First-principles data

Calculations on negative charge carriers (e⁻) in W₂BiAgO₈ [C2/m] with r2SCAN with spin–orbit coupling yield a maximum PF/τ at 300 K of 6.7 ×10¹⁰ W/(m K² s), a maximum PF/τ at 600 K of 15 ×10¹⁰ W/(m K² s) and a maximum PF/τ at 900 K of 18 ×10¹⁰ W/(m K² s). Calculations on Pr on Ca's site in Ca3HfZr2N6 [C2/m] (site 2a at 0 0 0, in the growth that favours it most) with r2SCAN with HSE06 band edges (remark: further charges may be stable) yield a defect formation energy of the +1 charge state for EF at the valence band edge of -1.47 eV. With r²SCAN, we obtain for Al₂O₃ [C2/m] a specific heat at constant volume at 298 K of 0.772 J/g·K. With HSE, we obtain for Mn₂Li₃Cl₈ [C2/m] a largest sphere-integrated Mn moment magnitude of 4.15 μB.